{"formula": "orthorhombic IrIn2", "sg": "Fddd, #70", "xc": "r2SCAN meta-GGA", "ωp [eV]": 4.60, "vF,rms [×10⁵ m/s]": 5.86, "ρλ [×10⁻¹⁶ Ω m²]": 14.4, "minimum plasma energy ħω_p [eV]": 4.30, "largest principal plasma frequency [eV]": 5.08, "ρλ product along the best axis [×10⁻¹⁶ Ω m²]": 12.3}
{"formula": "tetragonal ZrNi5Sb", "sg": "P4/mmm, #123", "xc": "r2SCAN meta-GGA", "ωp [eV]": 2.17, "vF,rms [×10⁵ m/s]": 2.31, "ρλ [×10⁻¹⁶ Ω m²]": 27.9, "minimum plasma energy ħω_p [eV]": 1.83, "largest principal plasma frequency [eV]": 2.33, "ρλ product along the best axis [×10⁻¹⁶ Ω m²]": 23.4}
{"formula": "Y2AgSe", "sg": "R-3m", "xc": "r²SCAN+rVV10", "ωp [eV]": 3.25, "vF,rms [×10⁵ m/s]": 4.04, "ρλ [×10⁻¹⁶ Ω m²]": 20.4, "minimum plasma energy ħω_p [eV]": 3.04, "largest principal plasma frequency [eV]": 3.36, "ρλ product along the best axis [×10⁻¹⁶ Ω m²]": 18.8}
{"formula": "orthorhombic Au4InBi", "sg": "Cmcm, #63", "xc": "r2SCAN meta-GGA", "ωp [eV]": 4.91, "vF,rms [×10⁵ m/s]": 8.02, "ρλ [×10⁻¹⁶ Ω m²]": 17.5, "minimum plasma energy ħω_p [eV]": 3.78, "largest principal plasma frequency [eV]": 5.40, "ρλ product along the best axis [×10⁻¹⁶ Ω m²]": 14.6}
{"formula": "cubic CrFe7", "sg": "Fm-3m, #225", "xc": "r2SCAN meta-GGA", "ωp [eV]": 3.59, "vF,rms [×10⁵ m/s]": 2.72, "ρλ [×10⁻¹⁶ Ω m²]": 14.1, "spin polarization of the current [%]": 21}
{"formula": "trigonal Ca3Pd2Zn2P4", "sg": "P-3m1, #164", "xc": "r2SCAN meta-GGA", "ωp [eV]": 3.78, "vF,rms [×10⁵ m/s]": 5.91, "ρλ [×10⁻¹⁶ Ω m²]": 27.3, "minimum plasma energy ħω_p [eV]": 0.35, "largest principal plasma frequency [eV]": 4.63, "ρλ product along the best axis [×10⁻¹⁶ Ω m²]": 18.4}
{"formula": "tetragonal CaPd6Bi", "sg": "P4/mmm, #123", "xc": "r2SCAN meta-GGA", "ωp [eV]": 3.76, "vF,rms [×10⁵ m/s]": 6.12, "ρλ [×10⁻¹⁶ Ω m²]": 22.9, "minimum plasma energy ħω_p [eV]": 3.69, "largest principal plasma frequency [eV]": 3.88, "ρλ product along the best axis [×10⁻¹⁶ Ω m²]": 22.7}
{"formula": "Y12Ni6Si", "sg": "Im-3", "xc": "r2SCAN meta-GGA", "ωp [eV]": 1.78, "vF,rms [×10⁵ m/s]": 1.77, "ρλ [×10⁻¹⁶ Ω m²]": 30.6, "spin polarization of the current [%]": -1}
{"formula": "Ca3Ag4Ge4", "sg": "Immm", "xc": "r2SCAN meta-GGA", "ωp [eV]": 3.74, "vF,rms [×10⁵ m/s]": 5.04, "ρλ [×10⁻¹⁶ Ω m²]": 19.1, "minimum plasma energy ħω_p [eV]": 3.26, "largest principal plasma frequency [eV]": 4.35, "ρλ product along the best axis [×10⁻¹⁶ Ω m²]": 14.7}
{"formula": "monoclinic Sr3PtIn3", "sg": "C2/m, #12", "xc": "r2SCAN meta-GGA", "ωp [eV]": 3.05, "vF,rms [×10⁵ m/s]": 4.40, "ρλ [×10⁻¹⁶ Ω m²]": 25.6, "minimum plasma energy ħω_p [eV]": 1.79, "largest principal plasma frequency [eV]": 4.49, "ρλ product along the best axis [×10⁻¹⁶ Ω m²]": 12.9}
{"formula": "monoclinic Sr2AuGe", "sg": "P2_1/m, #11", "xc": "r2SCAN meta-GGA", "ωp [eV]": 2.46, "vF,rms [×10⁵ m/s]": 3.49, "ρλ [×10⁻¹⁶ Ω m²]": 30.2, "minimum plasma energy ħω_p [eV]": 1.44, "largest principal plasma frequency [eV]": 3.42, "ρλ product along the best axis [×10⁻¹⁶ Ω m²]": 16.4}
{"formula": "tetragonal VPt2Au", "sg": "P4/mmm, #123", "xc": "r2SCAN meta-GGA", "ωp [eV]": 5.03, "vF,rms [×10⁵ m/s]": 4.55, "ρλ [×10⁻¹⁶ Ω m²]": 9.89, "minimum plasma energy ħω_p [eV]": 3.51, "largest principal plasma frequency [eV]": 5.64, "ρλ product along the best axis [×10⁻¹⁶ Ω m²]": 8.10}
{"formula": "C15 HfZn2", "sg": "Fd-3m, #227", "xc": "r2SCAN meta-GGA", "ωp [eV]": 4.25, "vF,rms [×10⁵ m/s]": 4.98, "ρλ [×10⁻¹⁶ Ω m²]": 14.4, "spin polarization of the current [%]": 2}
{"formula": "tetragonal Sc2TaRh5B2", "sg": "P4/mbm, #127", "xc": "r2SCAN meta-GGA", "ωp [eV]": 3.87, "vF,rms [×10⁵ m/s]": 4.94, "ρλ [×10⁻¹⁶ Ω m²]": 17.4, "minimum plasma energy ħω_p [eV]": 1.81, "largest principal plasma frequency [eV]": 6.19, "ρλ product along the best axis [×10⁻¹⁶ Ω m²]": 7.23}
{"formula": "La5NiAg4", "sg": "P4/mmm", "xc": "r2SCAN meta-GGA", "ωp [eV]": 4.33, "vF,rms [×10⁵ m/s]": 4.67, "ρλ [×10⁻¹⁶ Ω m²]": 13.1, "minimum plasma energy ħω_p [eV]": 3.82, "largest principal plasma frequency [eV]": 4.56, "ρλ product along the best axis [×10⁻¹⁶ Ω m²]": 11.7}
{"formula": "PdInGa3", "sg": "P21/m", "xc": "r2SCAN meta-GGA", "ωp [eV]": 5.98, "vF,rms [×10⁵ m/s]": 9.52, "ρλ [×10⁻¹⁶ Ω m²]": 13.7, "minimum plasma energy ħω_p [eV]": 4.30, "largest principal plasma frequency [eV]": 7.15, "ρλ product along the best axis [×10⁻¹⁶ Ω m²]": 9.81}
{"formula": "SrCoIrP2", "sg": "I-4m2", "xc": "r2SCAN meta-GGA", "ωp [eV]": 4.28, "vF,rms [×10⁵ m/s]": 5.37, "ρλ [×10⁻¹⁶ Ω m²]": 14.9, "minimum plasma energy ħω_p [eV]": 4.21, "largest principal plasma frequency [eV]": 4.32, "ρλ product along the best axis [×10⁻¹⁶ Ω m²]": 14.6}
{"formula": "orthorhombic Ni5Pt6Sb", "sg": "Immm, #71", "xc": "r2SCAN meta-GGA", "ωp [eV]": 4.39, "vF,rms [×10⁵ m/s]": 3.59, "ρλ [×10⁻¹⁶ Ω m²]": 12.2, "minimum plasma energy ħω_p [eV]": 3.99, "largest principal plasma frequency [eV]": 5.03, "ρλ product along the best axis [×10⁻¹⁶ Ω m²]": 10.7}
{"formula": "tetragonal FePd5Zn4", "sg": "P4/mmm, #123", "xc": "r2SCAN meta-GGA", "ωp [eV]": 5.99, "vF,rms [×10⁵ m/s]": 7.89, "ρλ [×10⁻¹⁶ Ω m²]": 13.1, "minimum plasma energy ħω_p [eV]": 5.46, "largest principal plasma frequency [eV]": 6.91, "ρλ product along the best axis [×10⁻¹⁶ Ω m²]": 11.5}
{"formula": "TiMo15", "sg": "Cmmm", "xc": "r2SCAN meta-GGA", "ωp [eV]": 7.30, "vF,rms [×10⁵ m/s]": 7.95, "ρλ [×10⁻¹⁶ Ω m²]": 7.80, "minimum plasma energy ħω_p [eV]": 6.96, "largest principal plasma frequency [eV]": 7.49, "ρλ product along the best axis [×10⁻¹⁶ Ω m²]": 7.44}
{"formula": "Sm3NiSi2", "sg": "Pnma", "xc": "r2SCAN meta-GGA", "ωp [eV]": 1.33, "vF,rms [×10⁵ m/s]": 2.00, "ρλ [×10⁻¹⁶ Ω m²]": 61.1, "minimum plasma energy ħω_p [eV]": 1.02, "largest principal plasma frequency [eV]": 1.70, "ρλ product along the best axis [×10⁻¹⁶ Ω m²]": 39.3}
{"formula": "orthorhombic CrSn2", "sg": "Fddd, #70", "xc": "r2SCAN meta-GGA", "ωp [eV]": 2.74, "vF,rms [×10⁵ m/s]": 3.47, "ρλ [×10⁻¹⁶ Ω m²]": 24.8, "minimum plasma energy ħω_p [eV]": 2.43, "largest principal plasma frequency [eV]": 3.00, "ρλ product along the best axis [×10⁻¹⁶ Ω m²]": 20.8}
{"formula": "rhombohedral Ag6GaAl", "sg": "R-3, #148", "xc": "r2SCAN meta-GGA", "ωp [eV]": 6.04, "vF,rms [×10⁵ m/s]": 9.83, "ρλ [×10⁻¹⁶ Ω m²]": 13.9, "minimum plasma energy ħω_p [eV]": 5.84, "largest principal plasma frequency [eV]": 6.14, "ρλ product along the best axis [×10⁻¹⁶ Ω m²]": 13.5}
{"formula": "orthorhombic La5Rh2Pd2", "sg": "Cmce, #64", "xc": "r2SCAN meta-GGA", "ωp [eV]": 2.29, "vF,rms [×10⁵ m/s]": 3.21, "ρλ [×10⁻¹⁶ Ω m²]": 31.9, "minimum plasma energy ħω_p [eV]": 1.77, "largest principal plasma frequency [eV]": 2.65, "ρλ product along the best axis [×10⁻¹⁶ Ω m²]": 25.2}
{"formula": "tetragonal Ba4HgIn", "sg": "P4/mmm, #123", "xc": "r2SCAN meta-GGA", "ωp [eV]": 2.69, "vF,rms [×10⁵ m/s]": 4.61, "ρλ [×10⁻¹⁶ Ω m²]": 32.5, "minimum plasma energy ħω_p [eV]": 1.30, "largest principal plasma frequency [eV]": 3.16, "ρλ product along the best axis [×10⁻¹⁶ Ω m²]": 23.7}
{"formula": "Y2NiAl8", "sg": "P4/mmm", "xc": "r2SCAN meta-GGA", "ωp [eV]": 4.82, "vF,rms [×10⁵ m/s]": 7.65, "ρλ [×10⁻¹⁶ Ω m²]": 17.1, "minimum plasma energy ħω_p [eV]": 3.05, "largest principal plasma frequency [eV]": 5.50, "ρλ product along the best axis [×10⁻¹⁶ Ω m²]": 13.6}
{"formula": "tetragonal Pd4PtCu5", "sg": "P4/mmm, #123", "xc": "r2SCAN meta-GGA", "ωp [eV]": 5.60, "vF,rms [×10⁵ m/s]": 4.71, "ρλ [×10⁻¹⁶ Ω m²]": 9.77, "minimum plasma energy ħω_p [eV]": 5.25, "largest principal plasma frequency [eV]": 5.76, "ρλ product along the best axis [×10⁻¹⁶ Ω m²]": 9.17}
{"formula": "monoclinic Ta2Mo9", "sg": "C2/m, #12", "xc": "r2SCAN meta-GGA", "ωp [eV]": 6.40, "vF,rms [×10⁵ m/s]": 7.31, "ρλ [×10⁻¹⁶ Ω m²]": 9.55, "minimum plasma energy ħω_p [eV]": 6.09, "largest principal plasma frequency [eV]": 6.60, "ρλ product along the best axis [×10⁻¹⁶ Ω m²]": 9.31}
{"formula": "tetragonal Ti2MnRh", "sg": "P4/mmm, #123", "xc": "r2SCAN meta-GGA", "ωp [eV]": 2.74, "vF,rms [×10⁵ m/s]": 4.65, "ρλ [×10⁻¹⁶ Ω m²]": 32.3, "minimum plasma energy ħω_p [eV]": 2.41, "largest principal plasma frequency [eV]": 2.89, "ρλ product along the best axis [×10⁻¹⁶ Ω m²]": 29.5}
{"formula": "SrCa4Au2", "sg": "P21/m", "xc": "r2SCAN meta-GGA", "ωp [eV]": 2.69, "vF,rms [×10⁵ m/s]": 3.34, "ρλ [×10⁻¹⁶ Ω m²]": 24.6, "minimum plasma energy ħω_p [eV]": 2.51, "largest principal plasma frequency [eV]": 2.81, "ρλ product along the best axis [×10⁻¹⁶ Ω m²]": 22.9}
{"formula": "monoclinic Ca2Rh3P2", "sg": "C2/m, #12", "xc": "r2SCAN meta-GGA", "ωp [eV]": 3.42, "vF,rms [×10⁵ m/s]": 3.74, "ρλ [×10⁻¹⁶ Ω m²]": 18.2, "minimum plasma energy ħω_p [eV]": 1.82, "largest principal plasma frequency [eV]": 4.39, "ρλ product along the best axis [×10⁻¹⁶ Ω m²]": 10.9}
{"formula": "monoclinic Sc2MnFeSi2C", "sg": "Cm, #8", "xc": "r2SCAN meta-GGA", "ωp [eV]": 1.84, "vF,rms [×10⁵ m/s]": 2.18, "ρλ [×10⁻¹⁶ Ω m²]": 33.7, "minimum plasma energy ħω_p [eV]": 1.24, "largest principal plasma frequency [eV]": 2.47, "ρλ product along the best axis [×10⁻¹⁶ Ω m²]": 20.1}